{"formula": "monoclinic AsOF", "sg": "P2_1", "xc": "r2SCAN+rVV10", "energy offset between the first and second valence bands [eV]": 0.80}
{"formula": "LiInS2", "sg": "Pna21", "xc": "r2SCAN", "energy offset between the first and second valence bands [eV]": 0.00}
{"formula": "monoclinic Rb4Tc6S13 (rubidium technetium sulfide)", "sg": "C2/c", "xc": "r2SCAN", "energy offset between the first and second valence bands [eV]": 0.06}
{"formula": "monoclinic Ag2In2Se3S", "sg": "C2", "xc": "r2SCAN+rVV10", "energy offset between the first and second valence bands [eV]": 0.07}
{"formula": "monoclinic ordered Sr0.5Ca0.5O2", "sg": "C2/m", "xc": "r2SCAN", "energy offset between the first and second valence bands [eV]": 0.29}
{"formula": "triclinic C18H17ClN2O2", "sg": "P-1", "xc": "r2SCAN+rVV10", "energy offset between the first and second valence bands [eV]": 0.00}
{"formula": "tetragonal CsLi2TeI", "sg": "I4mm", "xc": "r2SCAN+rVV10", "energy offset between the first and second valence bands [eV]": 0.00}
{"formula": "orthorhombic Sr2BiInTe5 (strontium bismuth indium telluride)", "sg": "Cmc2_1", "xc": "r2SCAN+rVV10", "energy offset between the first and second valence bands [eV]": 0.15}
{"formula": "monoclinic Mg2NbN3 (magnesium niobium nitride)", "sg": "C2/c", "xc": "r2SCAN", "energy offset between the first and second valence bands [eV]": 0.39}
{"formula": "trigonal Sr4Rh2ZrO9 (strontium rhodium zirconium oxide)", "sg": "P321", "xc": "r2SCAN", "energy offset between the first and second valence bands [eV]": 0.00}
{"formula": "cubic Mg3B7O13Cl", "sg": "F-43c", "xc": "r2SCAN", "energy offset between the first and second valence bands [eV]": 0.00}
{"formula": "orthorhombic CsBrF4", "sg": "Immm", "xc": "r2SCAN", "energy offset between the first and second valence bands [eV]": 0.33}
{"formula": "monoclinic RbGaHfSe3 (rubidium gallium hafnium selenide)", "sg": "P2_1/m", "xc": "r2SCAN+rVV10", "energy offset between the first and second valence bands [eV]": 1.08}
{"formula": "orthorhombic Rb2NaGeBr5", "sg": "Cmc2_1", "xc": "r2SCAN+rVV10", "energy offset between the first and second valence bands [eV]": 0.30}
{"formula": "monoclinic LiS2 (lithium sulfide)", "sg": "P2_1/c", "xc": "r2SCAN", "energy offset between the first and second valence bands [eV]": 0.18}
{"formula": "trigonal ordered Cd0.25Zn0.75O", "sg": "P3m1", "xc": "r2SCAN", "energy offset between the first and second valence bands [eV]": 0.00}
{"formula": "monoclinic NaPb2BiCl8 (sodium lead bismuth chloride)", "sg": "P2/m", "xc": "r2SCAN+rVV10", "energy offset between the first and second valence bands [eV]": 0.43}
{"formula": "monoclinic ordered CsSe0.5S0.5", "sg": "P2_1/c", "xc": "r2SCAN+rVV10", "energy offset between the first and second valence bands [eV]": 0.00}
{"formula": "orthorhombic BrCl", "sg": "Cmcm", "xc": "r2SCAN+rVV10", "energy offset between the first and second valence bands [eV]": 0.98}
{"formula": "C12H17NO3", "sg": "P-1", "xc": "r2SCAN+rVV10", "energy offset between the first and second valence bands [eV]": 0.00}
{"formula": "rhombohedral Cs3K3CaBr8 (cesium potassium calcium bromide)", "sg": "R-3m", "xc": "r2SCAN+rVV10", "energy offset between the first and second valence bands [eV]": 0.00}
{"formula": "orthorhombic CsK2TeCl", "sg": "Cmcm", "xc": "r2SCAN+rVV10", "energy offset between the first and second valence bands [eV]": 0.00}
{"formula": "tetragonal LaAgTa2O7 (lanthanum silver tantalum oxide)", "sg": "I-4m2", "xc": "r2SCAN", "energy offset between the first and second valence bands [eV]": 0.00}
{"formula": "triclinic C6H5IN2O2", "sg": "P-1", "xc": "r2SCAN+rVV10", "energy offset between the first and second valence bands [eV]": 0.09}
{"formula": "tetragonal Ga2TeSe4", "sg": "I4/m", "xc": "r2SCAN+rVV10", "energy offset between the first and second valence bands [eV]": 0.85}
{"formula": "Cs2ZnGeTe4", "sg": "I-42m", "xc": "r2SCAN+rVV10", "energy offset between the first and second valence bands [eV]": 0.00}
{"formula": "Cd(NO3)(OH)", "sg": "P21/c", "xc": "r2SCAN", "energy offset between the first and second valence bands [eV]": 0.00}
{"formula": "hexagonal ordered Na3Sb0.5P0.5", "sg": "P-6m2", "xc": "r2SCAN+rVV10", "energy offset between the first and second valence bands [eV]": 0.00}
{"formula": "tetragonal Sr3Sn2 intermetallic", "sg": "P4_32_12", "xc": "r2SCAN", "energy offset between the first and second valence bands [eV]": 0.00}
{"formula": "monoclinic Tl3CeBr2Cl6", "sg": "P2/m", "xc": "r2SCAN+rVV10", "energy offset between the first and second valence bands [eV]": 0.30}
{"formula": "Ca2AsP", "sg": "R3m", "xc": "r2SCAN+rVV10", "energy offset between the first and second valence bands [eV]": 0.00}
{"formula": "triclinic C28H18N4O8Zn2", "sg": "P-1", "xc": "r2SCAN+rVV10", "energy offset between the first and second valence bands [eV]": 0.01}